Computed values

| compound | method | remark | result | expt. |
|---|---|---|---|---|
| trigonal Sb₂Te(0001) deposited on monoclinic HgCdO₂(010) | r2SCAN+rVV10 with HSE06 band edges | this method failed a lab check: a barrier's change between two metals on one substrate | electron barrier 0.138 eV; hole barrier 1.71 eV | - |
| Pm-3m ScAl3(100) on R-3m NaN3(01-12) | r2SCAN+rVV10 with HSE06 band edges | this method failed a lab check: a barrier's change between two metals on one substrate | electron barrier 1.28 eV; hole barrier 3.96 eV | - |
| hexagonal Zn(0001) deposited on half-Heusler NdPdBi(110) | r2SCAN+rVV10 with HSE06 band edges | this method failed a lab check: a barrier's change between two metals on one substrate; 4f levels left out | electron barrier 0.25 eV; hole barrier -0.03 eV | - |
| TiSi₂(021) (Cmcm) deposited on trigonal CaI₂(0001) | r2SCAN+rVV10 with HSE06 band edges | this method failed a lab check: a barrier's change between two metals on one substrate | electron barrier 2.13 eV; hole barrier 2.15 eV | - |
| Sb contact on ZnS(001) | r2SCAN with HSE06 band edges | this method failed a lab check: a barrier's change between two contacts on one III–V crystal; this method failed a lab check: a barrier's change between two nitrides or other such compounds on Si or Ge | electron barrier 1.74 eV; hole barrier 1.62 eV | - |
| P63/mmc Pt2B(0001) on P-4m2 InGaSb2(100) [zincblende (110)] | r2SCAN+rVV10 with HSE06 band edges | this method failed a lab check: a barrier's change between two metals on one substrate | electron barrier -0.09 eV; hole barrier 0.20 eV | - |
| Mg₂Au contact on 6H-SiC(0001) | r2SCAN with HSE06 band edges | this method failed its lab check | electron barrier 0.98 eV; hole barrier 1.93 eV | - |
| Ag(111)/monolayer GaSe contact | r2SCAN+rVV10 with HSE06 band edges | this method failed a lab check: a barrier's change between two contacts, against spectra | electron barrier 0.596 eV; hole barrier 2.39 eV | - |
| rhombohedral HgIn(112̄0) deposited on cubic SrSe(100) | r2SCAN+rVV10 with HSE06 band edges | this method failed a lab check: a barrier's change between two metals on one substrate | electron barrier 0.93 eV; hole barrier 2.01 eV | - |
| HfO₂(101) (tetragonal zirconia type) covered by TiAl(101) | r2SCAN+rVV10 with HSE06 band edges | - | electron barrier 1.83 eV | - |
| face-centered cubic Pt(111) deposited on cubic Si(111) | r2SCAN+rVV10 with HSE06 band edges | this method failed a lab check: a barrier's change between two metals on one substrate | electron barrier 0.742 eV; hole barrier 0.374 eV | Pt on Si: Schottky barrier for holes 0.25 eV (p-type; thin platinum silicide layer forms at interface); Pt on Si (amorphous): Schottky barrier for electrons 0.94 eV (film, glow-discharge deposited, undoped n-type, approximate) |
| ScSn₂ contact on GaP(110) | r2SCAN with HSE06 band edges | this method failed its lab check | electron barrier 1.17 eV; hole barrier 1.06 eV | - |
| Cd(0001)/monolayer HfS₂ contact | r2SCAN+rVV10 with HSE06 band edges | this method failed a lab check: a barrier's change between two contacts, against spectra | electron barrier 0.234 eV; hole barrier 1.82 eV | - |
| orthorhombic Ni₂Si(100) deposited on monoclinic SrSiO₃(100), fit 2 | r2SCAN+rVV10 with HSE06 band edges | this method failed a lab check: a barrier's change between two metals on one substrate | electron barrier 2.53 eV; hole barrier 3.93 eV | - |
| Zr(0001)/monolayer PtSe₂ contact | r2SCAN+rVV10 with HSE06 band edges | the sheet didn't stay whole; this method failed a lab check: a barrier's change between two contacts, against spectra | electron barrier 1.24 eV; hole barrier 0.504 eV | - |
| Ni₂Si contact on 3C-SiC(001) | r2SCAN with HSE06 band edges | this method failed its lab check | electron barrier 0.56 eV; hole barrier 1.66 eV | Ni2Si on SiC (4H): Schottky barrier for electrons 1.2 eV (low-doped n-type), Schottky barrier for holes 0.75 eV (1e+20 carriers per cm³, annealed ohmic contact, Al-implanted p-type (Al concentration given), thermionic field emission fit, contact resistivity vs temperature) |
| TaV₂ contact on 6H-SiC(0001) | r2SCAN with HSE06 band edges | this method failed its lab check | electron barrier 1.14 eV; hole barrier 1.77 eV | - |
| Fm-3m ScSb(100) on I-42d AgGaSe2(110) | r2SCAN+rVV10 with HSE06 band edges | this method failed a lab check: a barrier's change between two metals on one substrate | electron barrier 0.20 eV; hole barrier 1.19 eV | - |
| tetragonal TiAl₃(112) deposited on orthorhombic Ca₂Ga₂O₅(010) | r2SCAN+rVV10 with HSE06 band edges | this method failed a lab check: a barrier's change between two metals on one substrate | electron barrier 0.32 eV; hole barrier 3.68 eV | - |
| hexagonal Nb₂AlC(0001) deposited on cubic KZnF₃(110), fit 2 | r2SCAN+rVV10 with HSE06 band edges | this method failed a lab check: a barrier's change between two metals on one substrate | electron barrier 2.07 eV; hole barrier 4.30 eV | - |
| GeO₂(101) (rutile type) covered by Rh(111) | r2SCAN+rVV10 with HSE06 band edges | - | electron barrier 1.09 eV | - |
| NiSi₂(111)/monolayer ZrNCl contact | r2SCAN+rVV10 with HSE06 band edges | this method failed a lab check: a barrier's change between two contacts, against spectra | electron barrier 0.257 eV; hole barrier 2.624 eV | - |
| hexagonal La(0001) deposited on cubic CsPbF₃(110) | r2SCAN+rVV10 with HSE06 band edges | this method failed a lab check: a barrier's change between two metals on one substrate | electron barrier 1.07 eV; hole barrier 1.69 eV | - |
| TiFe₂ contact on Ge(001) | r2SCAN with HSE06 band edges | this method failed its lab check | electron barrier 0.42 eV; hole barrier 0.23 eV | - |